| compound | symmetry | functional | result |
|---|---|---|---|
| NbTiLiO5 | Cmc21 | DFT (r2SCAN) | cell volume V 375.7 Å³; number of formula units Z 4 |
| Lu3GeS2 | P-3m1 | r²SCAN+D3(BJ)-ATM+SOC | cell volume V 124.1 Å³; number of formula units Z 1 |
| ordered MgSiP0.5Sb1.5 | C2 | SevenNet-l3i5 (machine-learned potential) | cell volume V (16 atoms) 449.8 Å³ |
| Ni2LaSi2 | I4/mmm | DFT-PBEsol | cell volume V 159.3 Å³; number of formula units Z 2 |
| Pd5Ba2Si4 | Fmmm | DFT (r2SCAN) | cell volume V (Z = 4) 894.1 Å³ |
| Al5Ir4Ti | P4/mmm | OFR2 | cell volume V 139.0 Å³; number of atoms in the cell 10; volume per atom 13.90 Å³ |
| Hf3S4SeTe | Cm | r²SCAN+D3(BJ) | cell volume V (18 atoms) 443.2 Å³; volume per atom 24.62 Å³ |
| In7PAs6 | R3m | r²SCAN+D3(BJ)-ATM | cell volume V (hexagonal axes, Z = 3) 1166 Å³ |
| InTa4 | I4/m | DFT-PBEsol | cell volume V (10 atoms) 184.3 Å³ |
| Rb3NbS4 | I-43m | r²SCAN+D3 | cell volume V 508.0 Å³; number of formula units Z 2; volume per atom 31.75 Å³ |
| Be2CuPt | Fm-3m | r²SCAN+rVV10 | cell volume V 167.8 Å³; number of formula units Z 4 |
| Co4Cu5 | I4/mmm | SevenNet-0 (machine-learned potential) | cell volume V 204.0 Å³; number of formula units Z 2 |